Calculated properties

Compound	Symmetry	Theory	Theoretical band gap [eV]
Tl2MgS4	Fd-3m, cubic	HSE	1.41